Simulation summary

* cubic Pt7Ni (Fm-3m), (001) plane strained biaxially by +1%: DFT (PBEsol) (remark: without LO-TO splitting) ω_max(Γ) 210 cm^-1
* monoclinic Sc5Co (C2/m): DFT (r2SCAN) (remark: metallic, and in good metals electrons carry most of the heat) Pugh ratio (K/G) 1.58, longitudinal wave velocity 5.58 km s⁻¹, v_t 3.27 km s⁻¹, average elastic wave velocity v_m 3.63 km s⁻¹, Debye temperature (Θ_D) 386 K, theoretical minimum κ_L 0.86 W/(m K)
* β-silicon nitride, V_Si^0 defect, silicon-rich environment: DFT (r2SCAN) ΔE_f 11.94 eV
* triclinic Pt4Cu5Ge (P-1): DFT (r2SCAN) nearest-neighbour Pt–Ge distance 2.50 angstrom, Cu–Cu nearest-neighbor distance 2.57 angstrom
* orthorhombic Sr2Bi2O7 (Imma), Li_Sr defect, 4a (0, 0, 0): hybrid DFT (HSE06) (remark: further charges may be stable) (+/-) transition level above the valence band 0.85 eV, (+/-) transition level below the conduction band 0.82 eV
* monoclinic Sn2TiSe4Te2 (C2/m), under an applied pressure of 6 GPa: r²SCAN+D3(BJ) lowest zone-center optical phonon frequency (negative if imaginary) 44.96 cm^-1
* cubic ordered GaAs0.875P0.125 (F-43m): hybrid DFT (HSE06) calculated band gap 1.50 eV
* tetragonal ScRhIrSi2 (I-4m2), V_Si^0 defect, silicon-rich environment: DFT (r2SCAN) ΔE_f 3.32 eV
* monoclinic Cs2YPaS4 (P2/m): r²SCAN+rVV10 Y 4d PDOS at E_F (states/eV/Y atom) 0.34, Pa 6d PDOS at E_F (states/eV/Pa atom) 0.83, Pa 5f PDOS at E_F (states/eV/Pa atom) 2.44, S 3p PDOS at E_F (states/eV/S atom) 0.042
* hexagonal AgCuGa (P-6m2): DFT (PBEsol) formation energy -0.03 eV per atom
* ScFe2Ga (Pmma): DFT (r2SCAN) ħω_p 3.65 eV, root-mean-square Fermi velocity 3.72 ×10⁵ m/s, ρ_0λ product 15.9 ×10⁻¹⁶ Ω m², smallest intraband plasma frequency 3.21 eV, largest principal plasma frequency 4.11 eV, product of bulk resistivity and mean free path (ρ_0λ) along the optimal axis 13.9 ×10⁻¹⁶ Ω m²
* orthorhombic ordered Mg0.5Zn0.5Se (Pna21), negative charge carriers (e⁻): r²SCAN + spin-orbit coupling peak thermoelectric power factor per relaxation time at 300 K 1.7 ×10¹⁰ W/(m K² s), peak thermoelectric power factor per relaxation time at 600 K 4.7 ×10¹⁰ W/(m K² s), peak thermoelectric power factor per relaxation time at 900 K 8.5 ×10¹⁰ W/(m K² s)
* hexagonal Co3Ni3Pt (P63/m): r²SCAN + spin-orbit coupling Co orbital moment for magnetization along the c axis 0.071 Bohr magnetons, Ni orbital moment for magnetization along the c axis 0.037 Bohr magnetons, local orbital moment on Ni for spin quantisation along the a axis 0.043 Bohr magnetons
* α-SrSiO3 (C2/c), interstitial Ag: the study of a defect (r²SCAN, against HSE06's band edges) formation energy of the defect with the Fermi level at mid-gap, under growth conditions that favour it 1.76 eV, ΔE_f of the interstitial (E_F at mid-gap, μ of the pure element) 1.76 eV
* layered double perovskite La2CuSnO6, 600 K: DFT (r2SCAN) κ_L 1.8 W/(m K), isotopically pure lattice thermal conductivity 1.8 W/(m K), phonon thermal conductivity for a grain size of 100 nm 1.6 W/(m K), lattice heat diffusivity 0.59 mm²/s, isochoric heat capacity Cv 3.01 MJ/(m³ K), heat-capacity-weighted anharmonic phonon linewidth as a percentage of frequency 6.1
* cubic Sr4Bi3 (I-43d): r²SCAN+rVV10 calculated density 6.29 g cm⁻³, ΔE vs. competing phases 22 meV per atom, crystal binding energy relative to isolated atoms 3.30 eV per atom, Fermi-level density of states 0.81 per eV per atom